BaCuCO3F2 [Pbcm, #57] was studied in DFT (r2SCAN), where its minimum carbon–oxygen bond distance d_min equals 1.27 angstrom, its minimum copper–fluorine bond distance d_min equals 1.91 angstrom and its minimum barium–fluorine bond distance d_min equals 2.81 angstrom.
Within r2SCAN+rVV10, GaIn5I6 [C2/m, #12] is found to have a minimum gallium–iodine bond distance d_min of 3.28 angstrom and a minimum indium–iodine bond distance d_min of 3.39 angstrom.
NiTe2Se2 [C2/m, #12] was studied in r2SCAN+rVV10, where its minimum nickel–selenium bond distance d_min equals 2.39 angstrom and its minimum tellurium–selenium bond distance d_min equals 2.49 angstrom.
Within DFT (r2SCAN), BaZnF5 [Immm] is found to have a minimum zinc–fluorine bond distance d_min of 1.84 angstrom and a minimum barium–fluorine bond distance d_min of 2.55 angstrom.
CoSO4F [P-1, #2] was studied in r2SCAN+U, where its minimum sulfur–oxygen bond distance d_min equals 1.47 angstrom and its minimum cobalt–fluorine bond distance d_min equals 1.89 angstrom.
C3H14F5N [P-1, #2] was studied in r2SCAN+rVV10, where its minimum hydrogen–fluorine bond distance d_min equals 0.96 angstrom, its minimum hydrogen–nitrogen bond distance d_min equals 1.03 angstrom and its minimum carbon–hydrogen bond distance d_min equals 1.08 angstrom.
RhCuKF6 [Imma, #74] was studied in r2SCAN+U, where its minimum copper–fluorine bond distance d_min equals 1.86 angstrom, its minimum rhodium–fluorine bond distance d_min equals 1.98 angstrom and its minimum potassium–fluorine bond distance d_min equals 2.79 angstrom.
Ag3Pd12Mn [P4/mmm, #123] was studied in DFT (r2SCAN), where its minimum manganese–palladium bond distance d_min equals 2.74 angstrom, its shortest Pd–Pd distance equals 2.74 angstrom and its minimum palladium–silver bond distance d_min equals 2.79 angstrom.
Ni5Si [Amm2, #38] was studied in DFT (r2SCAN), where its minimum nickel–silicon bond distance d_min equals 2.40 angstrom and its shortest Ni–Ni distance equals 2.41 angstrom.
CuTiSiAs [P4/nmm, #129] was studied in DFT (r2SCAN), where its minimum copper–arsenic bond distance d_min equals 2.50 angstrom, its shortest Cu–Cu distance equals 2.50 angstrom, its shortest Si–Si distance equals 2.50 angstrom and its minimum titanium–arsenic bond distance d_min equals 2.65 angstrom.
Within DFT (r2SCAN), Zn4AuIr2 [Cmmm, #65] is found to have a shortest Zn–Zn distance of 2.50 angstrom, a minimum iridium–zinc bond distance d_min of 2.59 angstrom and a minimum gold–zinc bond distance d_min of 2.60 angstrom.
Within DFT (r2SCAN), NpLiN2 [I4_1/amd, #141] is found to have a minimum lithium–nitrogen bond distance d_min of 2.23 angstrom and a minimum neptunium–nitrogen bond distance d_min of 2.23 angstrom.
Within r2SCAN+rVV10, C12H17BO4S [P-1, #2] is found to have a minimum carbon–hydrogen bond distance d_min of 1.08 angstrom, a minimum carbon–oxygen bond distance d_min of 1.35 angstrom, a minimum boron–oxygen bond distance d_min of 1.37 angstrom, a shortest C–C distance of 1.37 angstrom and a minimum carbon–sulfur bond distance d_min of 1.71 angstrom.
Pu3O5N [C2/c, #15] was studied in DFT (r2SCAN), where its minimum plutonium–nitrogen bond distance d_min equals 2.22 angstrom and its minimum plutonium–oxygen bond distance d_min equals 2.29 angstrom.
Within r2SCAN+rVV10, Rb3CeAc2Se6 [C2/m] is found to have a minimum cerium–selenium bond distance d_min of 3.02 angstrom, a minimum actinium–selenium bond distance d_min of 3.12 angstrom and a minimum rubidium–selenium bond distance d_min of 3.45 angstrom.
BaCa4Au2 [P21/m] was studied in DFT (r2SCAN), where its minimum calcium–gold bond distance d_min equals 3.02 angstrom and its minimum barium–gold bond distance d_min equals 3.26 angstrom.